Computed values

HSE06+D3(BJ) predicts that Zn6Te5S in Cm has an electron effective mass m* of 0.20 m_0.
r²SCAN+D4 predicts that Bi3AsTe3 in P21/m has a mass density of 7.86 g/cm3.
HSE06 hybrid DFT gives H in an interstitial site at the interface between Ti5Si3(10-11) and the Si(001) substrate (at a coverage of 1.69 × 10¹⁴ atoms cm⁻²) (remark: an idealized interface; the same calculation in r2SCAN failed its lab check) an n-type Schottky barrier Φ_Bn of 0.17 eV and a hole Schottky barrier height of 0.98 eV.
HSE06 hybrid DFT gives silver tricyanomethanide in Ima2, No. 46 an electronic contribution to the dielectric constant of 3.18, a refraction index of 1.78, a n_max − n_min of 0.319, a sub-bandgap reflectance of 0.079 and an optical polarizability of 11.9 Å³ per formula unit.
r2SCAN meta-GGA gives La2OSeF2 in R-3m, No. 166 (temperature: 300 K) an ω at 50% κ_ph accumulation (100 nm grains) of 73 cm-1 and an ω at 90% κ_ph accumulation (100 nm grains) of 152 cm-1.
r²SCAN+rVV10 gives BeO(10-10) (P63mc) covered by WTe2(001) (Pmn21) (remark: this method failed a lab check: work of separation) a work of separation per unit area of 0.34 J/m².
r2SCAN meta-GGA gives CrPd8Au2 in C2/m, No. 12 a d ln μ/d ln V of the magnetic moment μ of 1.65.
r²SCAN+U gives Zn3Fe2Al4O12 in C2/m, No. 12 a modulus of rigidity of 97.4 GPa, a Young modulus of 252 GPa, a negative ratio of transverse to axial strain of 0.29, a mass density of 4.87 g/cm3, a bulk modulus B of 201 GPa and an elastic anisotropy (universal index) of 0.64.
PET-OMat-S (machine-learned potential) predicts that Co3Ni7 in C2/m has an arithmetic mean of the Voigt and Reuss shear moduli of 96.54 GPa, a polycrystalline Young's modulus (Hill) of 247.8 GPa, a Poisson's ratio (Hill) of 0.284, a polycrystalline P-wave velocity of 5.945 km s⁻¹, a polycrystalline transverse sound velocity of 3.268 km s⁻¹ and a Debye temperature from elastic constants of 490.7 K.
DFT-LDA predicts that MgTlAlTe4 in I-4, No. 82 has a compression modulus of 33 GPa.
r²SCAN+rVV10 gives Pa(110) (I4/mmm) covered by Ir(111) (Fm-3m) a work of separation per unit area of 5.68 J/m², a shortest film–substrate distance of 2.59 angstrom and a contact potential difference Φ(Ir) − Φ(Pa) of 1.93 eV.
HSE06 hybrid DFT gives RbVCl6 in C2/m, No. 12 (remark: doubtful) an electron effective mass m* of 2.57 m_0.
r2SCAN meta-GGA gives CaLa2HfO6 in R3 a mean Bader charge on calcium atoms of 1.56 e, a mean Bader charge on lanthanum atoms of 2.13 e, a mean Bader charge on hafnium atoms of 2.65 e and a mean Bader charge on oxygen atoms of -1.41 e.
r²SCAN+U gives Zn2CoTa2O8 in C2/c, No. 15 a Pugh's ratio B/G of 2.79, a longitudinal sound velocity of 5.41 km s⁻¹, a transverse wave speed c_T of 2.67 km s⁻¹, an average sound speed v_avg of 2.99 km s⁻¹, a Debye temperature of 398 K and a lower limit of lattice thermal conductivity of 1.2 W m-1 K-1.
r²SCAN+rVV10 with HSE06 band edges gives Sb on the Se site (SbSe) in antimonselite (antimony triselenide) (direct coordinates 0.11 0.25 0.96, Wyckoff symbol 4c) (remark: The perfect crystal gains by a distortion that a defect or a carrier set off in another calculation, so it is probably unstable at 0 K, and these numbers are for the undistorted form) an emission FWHM at 300 K for electron capture in charge state 0 of 0.24 eV.
r2SCAN meta-GGA predicts that ordered TiRhCuIn0.5Al0.5 in P-4m2, No. 115 has an ω_p of 3.43 eV, an rms Fermi velocity ⟨v_F²⟩^(1/2) of 2.98 ×10⁵ m/s, a resistivity–mean free path product (ρλ) of 12.8 ×10⁻¹⁶ Ω m², a smallest intraband plasma frequency of 3.36 eV, a plasma frequency along the direction where it is highest of 3.55 eV and a ρλ along the most favorable axis of 12.8 ×10⁻¹⁶ Ω m².
r²SCAN+rVV10 gives BiCu4O3 in Cc an atomic volume of 13.3 Å³ per atom.
r2SCAN meta-GGA gives the InGaP2(001)/ScAu interface an interfacial energy per unit area (γ_int) of -0.16 J/m².
HSE06 hybrid DFT predicts that ReRh2 in Immm has a compression modulus of 349 GPa.
r²SCAN+rVV10 predicts that Al0.79Hf0.16Ta0.05Ox glass (remark: a learned potential made the glass) has a minimum thermal conductivity at 300 K (Cahill-Pohl model) of 1.3 W m-1 K-1, a Cahill-Pohl minimum thermal conductivity at high temperature of 1.5 W m-1 K-1, a v_L of 6.52 km s⁻¹ and a transverse sound velocity v_t of 3.56 km s⁻¹.
r2SCAN meta-GGA gives Ba3MgPt2O9 in P-3m1, No. 164 a Curie point T_c of 234 K, a mean-field critical temperature of 327 K, a θ_CW of 327 K and a spin-wave bandwidth of 347 meV.
r2SCAN meta-GGA gives defect stannite ZnGa2Se4 in I-42m a u_rms,∥c(Zn, 298 K) of 0.107 angstrom, a root-mean-square displacement of zinc perpendicular to the c axis at 298 K of 0.115 angstrom, a u_rms,∥c(Ga, 298 K) of 0.103 angstrom, a root-mean-square displacement of gallium perpendicular to the c axis at 298 K of 0.096 angstrom, a u_rms,∥c(Se, 298 K) of 0.096 angstrom and a root-mean-square displacement of selenium perpendicular to the c axis at 298 K of 0.098 angstrom.
r2SCAN meta-GGA gives Ra2CuPoO6 in I4/mmm, No. 139 a DOS effective mass m_d* of the conduction band of 0.67 m_0, an electron effective density of states (Nc) at 300 K of 1.4e+19 cm⁻³, a separation between the lowest conduction band and the next one of the same spin of 0.86 eV, a m_h* of 1.3 m_0, a density-of-states mass m_d* for holes of 2.1 m_0 and an effective density of states for holes at T = 300 K of 7.6e+19 cm⁻³.
HSE06 hybrid DFT gives CoFe3PdNi in Pm, No. 6 (remark: doubtful: it includes the strain energy of another functional's geometry) a formation energy per atom of -0.13 eV atom⁻¹.
r²SCAN+rVV10 gives a random alloy of PbTe1−xSex (x = 0.371) in Fm-3m, No. 225 a formation energy per atom of -0.54 eV atom⁻¹.
r²SCAN+rVV10 gives SrIn8Bi6 in R-3, No. 148 a total DOS at the Fermi energy calculated with SOC of 0.46 per eV per atom.
r²SCAN+SOC gives AlSb2Te2BrCl4 in C2/c, No. 15 a SOC-induced valence-band spin splitting of 0.00 meV, an α (VB spin splitting) of 0.00 eV Å, a SOC-induced conduction-band spin splitting of 0.00 meV and a linear spin-splitting coefficient of the conduction band of 0.00 eV Å.
r²SCAN+rVV10 predicts that ordered PbSe0.25S0.75 in R-3m, No. 166 has an electron effective mass m* of 0.18 m_0.
r²SCAN+rVV10 gives C12H21NO4 in P1, No. 1 a second-order elastic constant C11 of 14.1 GPa, a second-order elastic constant C12 of 7.2 GPa, a second-order elastic constant C13 of 7.3 GPa, a second-order elastic constant C22 of 26.5 GPa, a second-order elastic constant C23 of 4.4 GPa and a second-order elastic constant C33 of 21.0 GPa.
r2SCAN meta-GGA predicts that BaSrSiO4 in P212121, No. 19 (remark: signs depend on the cell's orientation) has an electrooptic constant r63 of 0.43 pm/V, an electrooptic constant r52 of 0.21 pm/V and an electrooptic constant r41 of 0.09 pm/V.
r2SCAN meta-GGA predicts that ScFeRh2 in Fm-3m, No. 225 (remark: metallic, and in good metals electrons carry most of the heat) has a Pugh's ratio B/G of 2.34, a longitudinal sound velocity of 5.67 km s⁻¹, a transverse wave speed c_T of 2.96 km s⁻¹, an average sound speed v_avg of 3.31 km s⁻¹, a Debye temperature of 401 K and a lower limit of lattice thermal conductivity of 1.1 W m-1 K-1.
vdW-DF3-opt2 predicts that alpha-tungsten(VI) oxide in P4/nmm, No. 129 (+2.25% [100]/[001] shear strain) has a strain energy of 1.286 meV atom⁻¹ and a shear stress τ of 1.303 GPa.